Q: What does r2SCAN+rVV10 give for bytízite (Cu3SbSe3)?
A: The cell volume V is 569.0 Å³ and the number of atoms in the cell is 28.

Task: estimate the r²SCAN result for Ba3GeO4 (R3m).
Answer: cell volume V (hexagonal axes) 470.4 Å³ and number of atoms in the cell 24

Q: What does GGA-PBEsol give for wolframite indium tantalate?
A: The cell volume V (Z = 2) is 144.8 Å³ and the volume per atom is 12.07 Å³.

Task: estimate the r2SCAN+D3(BJ) result for GeGaSbSe (P3m1).
Answer: cell volume V (4 atoms) 109.1 Å³ and volume per atom 27.27 Å³

Q: What does LDA give for purple plague (AuAl2) (Fm-3m)?
A: The cell volume V is 212.5 Å³, the number of formula units Z is 4 and the volume per atom is 17.71 Å³.

Task: estimate the r2SCAN+rVV10 result for Sb3Se2 (I4/mmm, No. 139).
Answer: cell volume V (Z = 2) 264.5 Å³ and volume per atom 26.45 Å³

Task: estimate the r²SCAN result for CaNiCd2 (Cmcm, No. 63).
Answer: cell volume V 330.6 Å³ and number of formula units Z 4

Task: estimate the r²SCAN result for Ag2Ga3 (P-3m1, No. 164).
Answer: cell volume V (5 atoms) 93.43 Å³ and volume per atom 18.69 Å³

Q: What does r²SCAN give for V4Ru5Si (P4/mmm)?
A: The cell volume V is 132.1 Å³ and the number of atoms in the cell is 10.

Q: What does GGA-PBEsol give for tetragonal LiYO2?
A: The cell volume V is 200.6 Å³ and the number of formula units Z is 4.

Task: estimate the r²SCAN result for Mg(ClO2)2 (magnesium chlorite) (P-1, No. 2).
Answer: cell volume V (Z = 1) 98.00 Å³

Q: What does OFR2 give for Ti4MoWNi2 (P4/mmm, No. 123)?
A: The cell volume V is 115.7 Å³, the number of formula units Z is 1 and the volume per atom is 14.46 Å³.

Q: What does PET-OMAD-S (machine-learned potential) give for In2GaAl3N6 (P31m, No. 157)?
A: The cell volume V (Z = 1) is 146.5 Å³ and the volume per atom is 12.21 Å³.

Task: estimate the SevenNet-0 (machine-learned potential) result for Sc6TaSbO2 (Fm-3m, No. 225).
Answer: cell volume V 719.6 Å³ and number of atoms in the cell 40

Q: What does GGA-PBE give for ErNi4B (P6/mmm, No. 191)?
A: The cell volume V (Z = 2) is 146.5 Å³.

Task: estimate the GGA-PBEsol result for Ag3Cu4Al5 (Cmm2).
Answer: cell volume V 356.4 Å³ and number of formula units Z 2

Task: estimate the HSE result for Ta3TiMo2Pt2 (I4mm, No. 107).
Answer: cell volume V (Z = 2) 261.4 Å³

Q: What does LDA give for Rb2MnCl4 (rubidium tetrachloromanganate(II)) (I4/mmm, No. 139)?
A: The cell volume V (Z = 2) is 370.6 Å³.

Q: What does MACE-MPA-0 (machine-learned potential) give for δ-LiV2O5?
A: The cell volume V is 426.5 Å³ and the number of atoms in the cell is 32.

Q: What does AM05 give for Ti2Ru3Al (P4/mmm, No. 123)?
A: The cell volume V (6 atoms) is 82.51 Å³.

Q: What does PET-MAD-S 1.6 (machine-learned potential) give for Au4Pb2P3Sb (Cm, No. 8)?
A: The cell volume V is 470.0 Å³ and the number of atoms in the cell is 20.

Q: What does r²SCAN give for BaZn2Al2 (P4/mmm, No. 123)?
A: The cell volume V is 111.0 Å³, the number of formula units Z is 1 and the volume per atom is 22.20 Å³.

Q: What does HSE give for ZrTa2Fe3 (P4/mmm, No. 123) (remark: doubtful)?
A: The cell volume V (Z = 1) is 96.38 Å³.

Task: estimate the r²SCAN result for Cs2RbK3TeS2Se3 (P1, No. 1).
Answer: cell volume V (12 atoms) 473.0 Å³

Task: estimate the GGA-PBEsol result for Zr3Ga4 (Immm, No. 71).
Answer: cell volume V (14 atoms) 255.2 Å³

Q: What does r2SCAN+rVV10 give for ZrNi2Si2 (I4/mmm, No. 139)?
A: The cell volume V is 134.7 Å³ and the number of atoms in the cell is 10.

Task: estimate the GGA-PBEsol result for Mn2CoAuSb2 (P-4m2, No. 115).
Answer: cell volume V (Z = 1) 109.6 Å³ and volume per atom 18.27 Å³

Task: estimate the MS0 result for Pd2Pb3 (P6_3/mmc, No. 194).
Answer: cell volume V 234.4 Å³ and number of atoms in the cell 10

Task: estimate the r²SCAN result for Ag2GaBO4 (I-4, No. 82).
Answer: cell volume V 179.8 Å³ and number of formula units Z 2

Task: estimate the SevenNet-l3i5 (machine-learned potential) result for SrCaSb2O2Se3 (Cm).
Answer: cell volume V (18 atoms) 434.1 Å³

Task: estimate the r²SCAN result for MgAuSb (F-43m, No. 216).
Answer: cell volume V 271.3 Å³ and number of atoms in the cell 12

Task: estimate the PET-MAD-S 1.6 (machine-learned potential) result for Si3GeO8 (Pmmm, No. 47).
Answer: cell volume V 98.12 Å³ and number of formula units Z 1